First-principles data

compound; space group; system; method; remark; result
CN; Pnnm; -1.5% biaxial strain in the (010) plane; PBEsol; -; volume 6 Å³/atom
hexagonal Nb2GaN; P63/mmc; -; r2SCAN; -; "shear modulus 110 GPa; Young's modulus 282 GPa; Poisson ratio 0.28; density 8.10 g/cm³; hydrostatic bulk modulus 212 GPa; universal anisotropy index 0.36"
CdS/CdS0.6875Se0.3125 on InP(001); -; -; HSE06 + SOC; -; "electron barrier from the first layer into the second -0.0492 eV; hole barrier from the first layer into the second -0.256 eV; theoretical first layer's gap 2.09 eV; theoretical second layer's gap 1.79 eV"
tetragonal Y3Co2B2N3; I4/mmm; -; r2SCAN; -; "width of the hyperbolic range of photon energy 0.00 eV; chroma C* 3; lightness L* 67; redness a* 0.00; yellowness b* 3; least plasma energy over polarisations 1.94 eV"
SrPtAg4; P-6m2; -; LDA; doubtful: it includes the strain energy of another functional's geometry; energy of formation -0.3 eV/atom
trigonal SrMg2As2; P-3m1; -; r2SCAN+rVV10; -; "mean on site force constant (Sr) 72 N/m; mean on site force constant (Mg) 88 N/m; mean on site force constant (As) 111 N/m"
orthorhombic ZrGeSeS3; Cmc21; T = 600 K; r2SCAN+rVV10; -; "lattice thermal conductivity within one 100 nm grain (a) 7.8 W/(m K); lattice thermal conductivity within one 100 nm grain (b) 0.46 W/(m K); lattice thermal conductivity within one 100 nm grain (c) 1.9 W/(m K)"
Pt5Ni2; I4/mmm; +1.5% uniaxial strain along [110]; PBEsol; -; "density of states within about 0.2 eV of the Fermi level 1.728 states/eV per atom; spin polarisation near the Fermi level -13.89 %; largest spin moment on one atom 0.587 μB; energy relative to the unstrained cell 1.787 meV/atom; uniaxial stress, positive in tension 2.781 GPa"
triclinic Lu2CuGe4O12; P-1; -; r2SCAN+U; -; magnetisation 0.048 T
orthorhombic Cs3(O2)2; Fdd2; -; r2SCAN+rVV10; -; "energy above hull 2 meV/atom; cohesive energy 3.10 eV/atom; density 4.68 g/cm³"
trigonal Li3DySb2; P-3m1; V_Li center, 1a site, fractional coordinates 0, 0, 0, growth limit where the defect forms most readily; r2SCAN with HSE06 band edges; Its formation energy is below zero at every Fermi level, so either the crystal takes up this defect in bulk, or a competing phase that would limit it isn't listed; "formation energy with Fermi level at valence band top (charge 0) -0.18 eV; formation energy with Fermi level at valence band top (charge -1) -0.17 eV"
hexagonal Ca4OCl6; P63mc; -; r2SCAN; -; "largest shear thickness coupling k2 0.3 %; largest clamped film e31f 0.10 C/m²; largest harvesting figure 0.12 GPa"
orthorhombic V3O5F; Pmn21; -; r2SCAN+U; -; "rms displacement at 298 K (V, a) 0.057 Å; rms displacement at 298 K (V, b) 0.066 Å; rms displacement at 298 K (V, c) 0.066 Å; rms displacement at 298 K (O, a) 0.070 Å; rms displacement at 298 K (O, b) 0.078 Å; rms displacement at 298 K (O, c) 0.078 Å"
tetragonal RbAuO; I4/mmm; T = 300 K; r2SCAN; -; "lattice thermal conductivity within one 100 nm grain (a) 1.2 W/(m K); lattice thermal conductivity within one 100 nm grain (b) 1.2 W/(m K); lattice thermal conductivity within one 100 nm grain (c) 1.3 W/(m K)"
rhombohedral ZnIn2TiO6; R3; -; PBEsol; -; volume 12 Å³/atom
tetragonal Mn3Ta2O8; I41/a; -; r2SCAN0; -; theoretical least direct gap 5.09 eV